First-principles data

C₁₁H₁₅N₃O₅ (P-1) by r²SCAN with spin–orbit coupling -> valence spin splitting 0.00 meV, valence spin splitting coefficient α 0.00 eV Å, conduction spin splitting 0.00 meV, conduction spin splitting coefficient α 0.00 eV Å
YRe2Ga2C (P4/mmm), on the lattice of YMn2Ga2C by DFT-r2SCAN (remark: without LO-TO splitting) -> top optical phonon 687 cm-1